Crystal & Space group & Theory & Result \\
\hline
Mo$_6$V$_2$Ti & C2/m & r2SCAN & imaginary part of the dielectric constant due to interband transitions at 0.5 eV 111; imaginary part of the dielectric constant due to interband transitions at 0.75 eV 82; imaginary part of the dielectric constant due to interband transitions at 1 eV 52; imaginary part of the dielectric constant due to interband transitions at 1.25 eV 40; imaginary part of the dielectric constant due to interband transitions at 1.5 eV 35; imaginary part of the dielectric constant due to interband transitions at 2 eV 30 \\
RuMnLa & Imma & r2SCAN & imaginary part of the dielectric constant due to interband transitions at 0.5 eV 75; imaginary part of the dielectric constant due to interband transitions at 0.75 eV 51; imaginary part of the dielectric constant due to interband transitions at 1 eV 41; imaginary part of the dielectric constant due to interband transitions at 1.25 eV 33; imaginary part of the dielectric constant due to interband transitions at 1.5 eV 32; imaginary part of the dielectric constant due to interband transitions at 2 eV 24 \\
Mg2TiPd3 & P4/mmm & r2SCAN & imaginary part of the dielectric constant due to interband transitions at 3 eV 10; imaginary part of the dielectric constant due to interband transitions at 5 eV 7.4 \\
Rh$_5$Fe$_4$Cr & P4/mmm & r2SCAN & imaginary part of the dielectric constant due to interband transitions at 0.5 eV 47; imaginary part of the dielectric constant due to interband transitions at 0.75 eV 45; imaginary part of the dielectric constant due to interband transitions at 1 eV 39; imaginary part of the dielectric constant due to interband transitions at 1.25 eV 28; imaginary part of the dielectric constant due to interband transitions at 1.5 eV 30; imaginary part of the dielectric constant due to interband transitions at 2 eV 33 \\